DFT results

Task: estimate the r2SCAN+SOC result for SnGeSi6 (Pm).
Answer: unit cell volume 176.2 Å³ and number of formula units Z 1